Crystal	Symmetry	Theory	Result
TiNbPt2	P4/mmm, tetragonal	r2SCAN meta-GGA	DOS at the Fermi level (SOC included) 0.61 per eV per atom; cohesive energy Ec including the spin-orbit interaction 6.16 eV/atom
MoCrIr6	P4/mmm, tetragonal	r2SCAN meta-GGA	DOS at the Fermi level (SOC included) 0.61 per eV per atom
Cr2Pt9Au	P4/mmm, tetragonal	r2SCAN meta-GGA	DOS at the Fermi level (SOC included) 1.12 per eV per atom
SrPt6Au6	Immm, orthorhombic	r2SCAN meta-GGA	DOS at the Fermi level (SOC included) 0.55 per eV per atom
ordered Hg0.5Cd0.5Te	P3m1, trigonal	r2SCAN+rVV10	DOS at the Fermi level (SOC included) 0.006 per eV per atom
ScHf2TaCo8	R3m, rhombohedral	r2SCAN meta-GGA	DOS at the Fermi level (SOC included) 0.53 per eV per atom; cohesive energy Ec including the spin-orbit interaction 5.26 eV/atom
Ca2InSn	P4/mmm, tetragonal	r2SCAN meta-GGA	DOS at the Fermi level (SOC included) 0.45 per eV per atom
Mn2Pt5Si	Pbam, orthorhombic	r2SCAN meta-GGA	DOS at the Fermi level (SOC included) 0.19 per eV per atom; cohesive energy Ec including the spin-orbit interaction 5.24 eV/atom
ScHfTi2N4	P2/m, monoclinic	r2SCAN meta-GGA	DOS at the Fermi level (SOC included) 0.38 per eV per atom; cohesive energy Ec including the spin-orbit interaction 6.80 eV/atom
Rb3TlCd2F9	P-3m1, trigonal	r2SCAN meta-GGA	DOS at the Fermi level (SOC included) 0.18 per eV per atom
HfTa2Nb	Immm	r2SCAN meta-GGA	DOS at the Fermi level (SOC included) 1.40 per eV per atom; cohesive energy Ec including the spin-orbit interaction 6.79 eV/atom
ZnRhTeO6	P-31c, trigonal	r2SCAN meta-GGA	DOS at the Fermi level (SOC included) 0.40 per eV per atom
Ba4IrAg3	Pm, monoclinic	r2SCAN meta-GGA	DOS at the Fermi level (SOC included) 0.63 per eV per atom
La4CoPdI2	P2/m, monoclinic	r2SCAN+rVV10	DOS at the Fermi level (SOC included) 0.61 per eV per atom
Au2Zn2In	P4/mbm	r2SCAN meta-GGA	DOS at the Fermi level (SOC included) 0.29 per eV per atom
AgPd4Te8	F-43m, cubic	r2SCAN+rVV10	DOS at the Fermi level (SOC included) 0.56 per eV per atom